Calculated properties

Q: What does MACE-MPA-0 (machine-learned potential) give for CuSn2 (Pnnm) (remark: doubtful: it relaxed to a cell whose proportions differ from the given one's by over 8%)?
A: The lowest optical phonon at the zone centre (negative if imaginary) is 43.21 cm⁻¹.